Computed values

Within r²SCAN, In3Ga2P2As3 [R3m] is found to have a cell volume V (hexagonal axes) of 752.5 Å³ and a number of formula units Z of 3.